DFT results

Li4Nb3V3Sb2O16 in No. 8 by r²SCAN+U shifted to the HSE06 gap -> refractive index at long wavelengths 2.30, electronic permittivity 5.27, refractive index at 589 nm 2.42, birefringence at long wavelengths 0.238, birefringence at 589 nm 0.618, onset of direct absorption at 1 per μm 1.80 eV
MgNbZn2 in Fm-3m by MACE-MPA-0 (machine-learned potential) -> shear modulus (Hill average) 43.88 GPa, Young's modulus (Hill average) 110.0 GPa, elastic constant C11 100.2 GPa, elastic constant C12 61.62 GPa, elastic constant C44 75.32 GPa, Poisson's ratio (Hill average) 0.254
NiAs-type PtPb, spin-orbit: if heavy by the Boltzmann equation for a metal (r²SCAN, scaled by Ziman's formula, with PBEsol's spin-orbit correction) -> phonon-limited resistivity at 77 K by Ziman's formula in r2SCAN, with any correction for spin-orbit coupling 4.68 μΩ cm
ordered Mg0.125Cd0.875O in No. 156 by DFT (r2SCAN) -> mean longitudinal polar phonon 57 meV
Ba2SeS2 in No. 36 by r²SCAN+D4 -> mean electron effective mass 0.52 m_e
ordered InSb0.5P0.5 in No. 8 by r²SCAN+rVV10 -> bulk over shear modulus 2.07, longitudinal sound speed 4.16 km/s, transverse sound speed 2.26 km/s, mean sound speed 2.52 km/s, Debye temperature 242 K, minimum lattice thermal conductivity 0.50 W/(m K)
Y2Au4CdIn in No. 123 by DFT (r2SCAN) -> permittivity at 633 nm (ε1) -15, permittivity at 633 nm (ε2) 10
Zr2Ni2Si in C2/c by DFT (r2SCAN) -> colour CIELAB (L*) 76, colour CIELAB (a*) 4, colour CIELAB (b*) 4, colour CIELAB (C*) 5
gadolinium titanium tantalate (GdTiTaO6) in No. 33 by DFT (r2SCAN) -> density 7.47 g/cm³, energy above competing phases -12 meV/atom, cohesive energy 7.21 eV/atom
Ca2(CO3)F2 in No. 60 by DFT (r2SCAN) -> field gradient Vzz (Ca) -2.36 ×10²¹ V/m², field gradient's asymmetry (Ca) 0.43, quadrupole coupling size (Ca) 2.33 MHz, highest NQR line (Ca) 0.490 MHz, field gradient Vzz (C) 3.16 ×10²¹ V/m², field gradient's asymmetry (C) 0.02
ordered W0.5Mo0.5Se2 in No. 164, temperature: 300 K by r²SCAN+rVV10 -> lattice thermal conductivity 35 W/(m K), isotopically pure lattice thermal conductivity 38 W/(m K), lattice thermal conductivity in 100 nm grains 15 W/(m K), lattice thermal diffusivity 19 mm²/s, isochoric heat capacity 1.85 MJ/(m³ K), heat capacity weighted anharmonic linewidth percent of frequency 0.25
ordered CuIn0.5Ga0.5TeSe in No. 5 by r²SCAN+SOC (remark: The undoped crystal's own electrons and holes change the coefficient by 10 μV/K or more up to 10¹⁹ per cm³ at 600 K and up to 10¹⁹ at 900 K, and the second set's often at heavier doping and lower temperature too. Those values, of which some even have their sign reversed, hang on the gap, and on giving electrons and holes the same relaxation time. r2SCAN usually makes a gap too narrow. HSE06 gives these bands a gap of 0.84 eV) -> undoped Seebeck coefficient (third, 300 K) -368 μV/K, undoped Seebeck coefficient (third, 600 K) -182 μV/K, undoped Seebeck coefficient (third, 900 K) -128 μV/K
TaNbS4 in P-6m2 by hybrid DFT (HSE06) -> calculated band gap 0.00 eV
Ba2Ca(BO3)2 in No. 12, nitrogen-on-oxygen substitution (NO), Wyckoff position 8j (0.02, 0.28, 0.27) by r²SCAN with HSE06 band edges -> emission width at 300 K (electron capture at charge 0) 0.70 eV
hexagonal Li3P in P63/mmc, P vacancy by r²SCAN with HSE06 band edges (remark: further charges may be stable) -> zero phonon line (electron capture at charge +2) 0.83 eV, relaxation energy (electron capture at charge +2) 0.32 eV, mean phonon energy (electron capture at charge +2) 47 meV, lower bound on the Huang Rhys factor (electron capture at charge +2) 6.9, classical barrier to nonradiative capture (electron capture at charge +2) 0.20 eV, emission peak if radiative (electron capture at charge +2) 0.50 eV
Co2VSi in No. 123 by DFT (r2SCAN) -> permittivity at 633 nm (ε1) 11, permittivity at 633 nm (ε2) 23